compound & symmetry & system & theory & remark & formation energy E_f [eV] \\
\hline
hexagonal Nb1 Ni1 Sn1 & P63/mmc & neutral tin vacancy, 36-atom simulation cell, with respect to the elemental phases & PBEsol & - & 2.79 \\
monoclinic Nb1 S3 Se1 W1 & Pm & neutral niobium vacancy, 36-atom simulation cell, with respect to the elemental phases & optB88-vdW & doubtful: it includes the strain energy of another functional's geometry & 6.16 \\